Calculated properties

## AuMg2Sr (Cmcm)
vdW-DF3-opt2 results
cell volume V (Z = 4): 410.1 Å³
volume per atom: 25.63 Å³

## Ni2RuAl3 (P4/mmm)
r2SCAN meta-GGA results
cell volume V (6 atoms): 73.80 Å³

## ZnLi3 (Pm-3m)
r2SCAN meta-GGA results
cell volume V (Z = 1): 66.32 Å³

## Pt3Ge (P6_3/mmc)
PET-OMat-S (machine-learned potential) results
cell volume V (Z = 2): 125.1 Å³